First-principles data

| Formula | Space group | Functional | Refractive index at 589 nm (E ⊥ c) | Refractive index n_c at 589 nm |
|---|---|---|---|---|
| Tl2SrCr2O8 | #166 | r2SCAN shifted to the HSE06 gap | 2.33 | 2.31 |